Calculated properties

r2SCAN+rVV10 predicts that Cs8ThPt6 [R-3] has a net magnetic moment of 0.00 μB per formula unit. r2SCAN+rVV10 gives 1T-MnO2 [P-3m1, No. 164] a net magnetic moment of 3.0 μB per formula unit. DFT (r2SCAN) predicts that Sc2RhIn8 [P4/mmm, No. 123] has a net magnetic moment of 0.00 μB per formula unit. DFT (r2SCAN) gives Sr3TiO5 [I4/mcm, No. 140] a net magnetic moment of 0.00 μB per formula unit. DFT (PBE) predicts that NaLi2Bi [P63/mmc, No. 194] has a net magnetic moment of 0.00 μB per formula unit. DFT (r2SCAN) predicts that Na9Sn4 [P63/mmc, No. 194] has a net magnetic moment of 0.00 μB per formula unit. DFT (r2SCAN) predicts that ScZnAl [Immm] (remark: the magnetic order is undecided) has a net magnetic moment of 0.15 μB per formula unit. DFT (r2SCAN) predicts that Mg2CrH6 [C2/c, No. 15] has a net magnetic moment of 2.00 μB per formula unit. DFT (r2SCAN) gives Ca2InMnO5 [Ima2, No. 46] (remark: another spin order may be lower) a net magnetic moment of 4.00 μB per formula unit. r2SCANh gives Cs2RbHf3Ge3SbO16 [Cmc21, No. 36] a net magnetic moment of 0.00 μB per formula unit. DFT (r2SCAN) gives Th2MoTc2CoSi4 [Ibam] (remark: the magnetic order is undecided) a net magnetic moment of 1.15 μB per formula unit. DFT (r2SCAN) gives K3Ta3V2O14 [P31m, No. 157] a net magnetic moment of 0.00 μB per formula unit. DFT (r2SCAN) gives RhPtGe [Pnma, No. 62] a net magnetic moment of 0.00 μB per formula unit. DFT (r2SCAN) gives CoPtP4 [P21/c, No. 14] a net magnetic moment of 0.00 μB per formula unit. DFT (r2SCAN) gives ZnNH [P213, No. 198] a net magnetic moment of 0.00 μB per formula unit. DFT (r2SCAN) predicts that CaBeBCN [P4/mbm, No. 127] has a net magnetic moment of 0.00 μB per formula unit. DFT (r2SCAN) gives HfSi [Pm-3m] a net magnetic moment of 0.00 μB per formula unit. hybrid DFT (HSE06) gives Cs3FeI3Br2F [Pc, No. 7] a net magnetic moment of 0.00 μB per formula unit. r2SCAN+rVV10 predicts that Ca3Cu3Ga8 [Immm, No. 71] has a net magnetic moment of 0.00 μB per formula unit. HSEsol predicts that VRuCoGa [P4mm] (remark: another spin order may be lower) has a net magnetic moment of 1.17 μB per formula unit. r2SCANh gives β-NbON a net magnetic moment of 0.00 μB per formula unit. MS2 gives MoPt2-type VPt2 (remark: in its own antiferromagnetic order) a net magnetic moment of 0.00 μB per formula unit. r2SCAN+U predicts that ZnWO4 [Cmcm, No. 63] has a net magnetic moment of 0.00 μB per formula unit. DFT (r2SCAN) gives WO3 [P-3, No. 147] a net magnetic moment of 0.00 μB per formula unit. r2SCAN+rVV10 gives Cd2TeSe [Pmc21, No. 26] a net magnetic moment of 0.00 μB per formula unit. PBE+U gives MgMn3Zn4O8 [Cm, No. 8] (remark: another spin order may be lower) a net magnetic moment of 4.99 μB per formula unit. DFT (PBEsol) gives Li7Ho2Ir4B6 [P4/mbm, No. 127] (remark: 4f moments left out) a net magnetic moment of 0.00 μB per formula unit. DFT (PBEsol) predicts that Mg2FePN4 [Fmm2, No. 42] has a net magnetic moment of 0.00 μB per formula unit. r2SCAN+U gives FeB2O4 [Pc, No. 7] a net magnetic moment of 0.00 μB per formula unit. BLYP gives WMoCo5Ir [Amm2] (remark: another spin order may be lower) a net magnetic moment of 1.82 μB per formula unit. SCAN+rVV10 predicts that SrCrF6 [Fm-3m, No. 225] has a net magnetic moment of 2.0 μB per formula unit. rev-vdW-DF2 predicts that BaCa2Bi3 [P-62m, No. 189] has a net magnetic moment of 0.00 μB per formula unit.